Task: estimate the r2SCAN meta-GGA result for ScMgIr2 (P4/mmm).
Answer: reflectance at 450 nm 46 %, reflectance at 550 nm 55 %, reflectance at 633 nm 60 % and reflectance at 650 nm 61 %

Q: What does r2SCAN meta-GGA give for ZrRhPd (Cmmm)?
A: The Zr 4d orbital occupancy per atom is 2.8, the EF-referenced center of mass of the occupied Zr 4d partial DOS is -3.15 eV, the Rh 4d orbital occupancy per atom is 8.3, the EF-referenced center of mass of the occupied Rh 4d partial DOS is -2.77 eV, the Pd 4d orbital occupancy per atom is 9.2 and the EF-referenced center of mass of the occupied Pd 4d partial DOS is -3.66 eV.

Q: What does r2SCAN meta-GGA give for Sr2Bi2O5 (P21/c)?
A: The electron m* (∥ c) is 0.52 m_0, the conduction-band effective mass along b is 1.5 m_0 and the electron effective mass perpendicular to the bc plane is 2.0 m_0.

Task: estimate the r2SCAN meta-GGA result for Sr2CdWO6 (001) (P21/c) (terminated by half a plane of Sr, with O beneath).
Answer: surface energy per unit area 1.27 J/m^2

Task: estimate the r²SCAN+rVV10 result for Si23Se77 glass (at.%) (remark: a learned potential made the glass; this method failed its lab check; its conductivities tend to be low).
Answer: κ at room temperature in the Allen-Feldman model 0.139 W/m·K and thermal diffusivity (300 K) 0.116 mm²/s

Task: estimate the r²SCAN-L result for SnAs2S2Te2 (R3m) (remark: doubtful: it includes the strain energy of another functional's geometry).
Answer: E_form -0.05 eV atom⁻¹

Q: What does r2SCAN meta-GGA give for Ta3CoGa2C (Fd-3m)?
A: The C-site Vzz is -0.40 ×10²¹ V/m² and the (Vxx − Vyy)/Vzz at the C site is 0.00.

Task: estimate the r²SCAN+rVV10 result for Rb2TiP2 (Ibam).
Answer: average phonon frequency of the Rb atoms 70 cm^-1, average phonon frequency of the Ti atoms 252 cm^-1 and average phonon frequency of the P atoms 223 cm^-1

Q: What does r2SCAN meta-GGA give for Ti3PN (Cmcm)?
A: The compression modulus is 202 GPa.

Task: estimate the r²SCAN+rVV10 shifted to the HSE06 gap result for KHgPdCl6 (C2).
Answer: calculated absorption onset relative to the band gap 0.05 eV, direct optical absorption onset E_onset at 10 μm⁻¹ 3.22 eV, direct absorption coefficient at 589 nm 0.00 per μm and ideal PCE at 0.5 μm absorber thickness (direct transitions only) 10.4 %

Task: estimate the r²SCAN+rVV10 result for KYNb3Cl13 (P3).
Answer: total magnetic moment per atom 0.00 μB per atom

Q: What does r2SCAN meta-GGA give for Sr3Ag2Au (Cmmm)?
A: The interband ε2 at 0.5 eV is 13, the interband ε2 at 0.75 eV is 3.6, the interband ε2 at 1 eV is 2.8, the interband ε2 at 1.25 eV is 3.2, the interband ε2 at 1.5 eV is 4.2 and the interband ε2 at 2 eV is 7.7.

Task: estimate the r²SCAN+U shifted to the HSE06 gap result for V4O7F5 (P1).
Answer: n (λ = 589 nm, E at 24° to a) 2.03, RI at 589 nm (vibration direction 28° from b) 2.11 and principal refractive index at 589 nm (axis inclined 13° to c) 2.37

Task: estimate the HSE06 hybrid DFT result for Cd4Te2SeS (102) (I-42m) (Cd4Te2SeS-terminated, with Cd4Te2SeS beneath, from the bulk band edges).
Answer: surface electron affinity 4.56 eV

Q: What does r2SCAN meta-GGA give for Zr4BTe4 (C2/m)?
A: The DOS at EF is 0.28 per eV per atom.

Task: estimate the r²SCAN+rVV10 result for MgZn4S5 (I-4).
Answer: volume per atom 19.9 A^3/atom

Q: What does r²SCAN+rVV10 give for KLi2AsSe4 (I-42m)?
A: The Se-site Vzz is 51.9 ×10²¹ V/m² and the (Vxx − Vyy)/Vzz at the Se site is 0.12.

Task: estimate the GGA-PBEsol result for RbLiZnO2 (C2/m).
Answer: volume per atom 13.5 A^3/atom

Task: estimate the r2SCAN meta-GGA result for MgCdSc8Zr2 (I4/mmm) ((110) in-plane biaxial strain of +1.6%, no out-of-plane cell relaxation).
Answer: min. optical phonon freq. at Γ (imag. as negative) 69.39 cm^-1

Task: estimate the r2SCAN meta-GGA result for HfCo4P2 (P42/mnm).
Answer: DOS at EF 0.53 per eV per atom

Q: What does r²SCAN+U give for Cs2USCl5 (I4mm)?
A: The in-plane (ab) electron effective mass is 6.3 m_0.

Q: What does r2SCAN meta-GGA give for MnIn4 (Im-3m)?
A: The E_form is -0.04 eV atom⁻¹.

Q: What does DFT-LDA give for dinitrogen monoxide (Pnma) (pressurized to 4 GPa)?
A: The calculated minimum direct band gap is 5.071 eV.

Task: estimate the r²SCAN+rVV10 result for Na2DyTmTe4 (P2/m).
Answer: CBM effective mass 0.47 m_0